Calculations on orthorhombic C12H17ClN3O6 (Fdd2) with r2SCAN+rVV10 yield a hole mass (along b) of 11 m_e and a hole mass (along a) of 25 m_e.
Calculations on orthorhombic RuCaO4 (Cmcm) with r²SCAN yield a net magnetic moment of 0.0 μB/atom.